When Co₁₂Ni₅Th₂ (#166) is calculated with r2SCAN, the E_form is -0.07 eV atom⁻¹. When CsSr2Br5 (I4/mcm) is calculated with HSEsol, the E_form is -2.26 eV atom⁻¹. We ran r2SCAN+rVV10 on Cl₂Cu₂ITl (#11) and found that its E_form is -0.69 eV atom⁻¹. When BrIn (#221) is calculated with r2SCAN+rVV10, the E_form is -0.69 eV atom⁻¹. When BrIn (Cmcm) is measured, the formation enthalpy is -175.3 kJ/mol (298 K). When AgBa₃ (#194) is calculated with r2SCAN, the E_form is -0.07 eV atom⁻¹. We ran r2SCAN+U on NiO₃Sc (#146) and found that its E_form is -2.39 eV atom⁻¹. We ran r2SCAN on Ba2PtH6 (Cmce) and found that its E_form is -0.60 eV atom⁻¹. When ScGaN2 (P-4m2) is calculated with PET-OMat-S (machine-learned potential), the E_form is -1.01 eV atom⁻¹. We ran r2SCAN+rVV10 on CsCdI3 (R-3m) and found that its E_form is -1.14 eV atom⁻¹. When BeH₃Ni₄ (#107) is calculated with r2SCAN, the E_form is -0.10 eV atom⁻¹. We ran r2SCAN on LaPtGe (Pmmn) and found that its E_form is -1.18 eV atom⁻¹. When RbSTl (#12) is calculated with PBEsol, the E_form is -0.69 eV atom⁻¹.